Crystal & Space group & Method & Work function of the layer [eV] & Layer thickness between outermost atomic planes [Å] & Layer strain upon isolation from the bulk [%] & d$_{interlayer}$ (bulk) [Å] & Nearest atom-pair distance across the interlayer gap [Å] \\
\hline
NiCoSe$_{4}$ & C2/m, monoclinic & r2SCAN+rVV10 & 5.62 & 2.69 & -4.2 & 5.00 & 3.27 \\